Simulation summary

compound  symmetry  method  remark  total magnetic moment per formula unit [μB]
InAg  No. 221  r2SCAN  -  0.00
indium monotelluride-I  -  r2SCAN+rVV10  -  0.00
GaTl2Hf3B3  No. 150  PBEsol  -  0.00
Pd3Ni3Na4  No. 8  HISS  doubtful: the cell isn't fully relaxed; another spin order may be lower  3.11